First-principles data

PrInO3 perovskite(001) by r²SCAN => surface energy 1.3 J/m^2
tetragonal ScBiSe(110) in P4/nmm, tetragonal, 8.1 Å film by PBEsol => surface energy 0.5 J/m^2
La2Pd6P in R-3m, (0001) surface, 22.6 Å film by rev-vdW-DF2 (remark: doubtful: it includes the strain energy of another functional's geometry) => surface energy 1.2 J/m^2
tetragonal LiCuGa2Te4(101) in I-4, tetragonal by r2SCAN+rVV10 => surface energy 0.5 J/m^2
h-GaTe(0001), top layer Te, then Ga by r2SCAN+rVV10 => surface energy 0.1 J/m^2
rhombohedral Co3MoN4(0001) in R3m, rhombohedral by r²SCAN => surface energy 1.6 J/m^2
CsAg3Se2 in C2/m, (100) surface, 15.2 Å film by PBEsol => surface energy 0.5 J/m^2
orthorhombic CsPbBr3(100) in Pnma, orthorhombic by r2SCAN+rVV10 => surface energy 0.2 J/m^2